With r²SCAN-L, we obtain for monoclinic CaGe$_{3}$Te$_{4}$ [Pm, no. 6] a cell volume V of 234.6 Å³ and a number of formula units Z of 1.
Calculations on Mg3Y3Zn2Al [P-62m] with HSEsol yield a unit cell volume (Z = 1) of 204.7 Å³.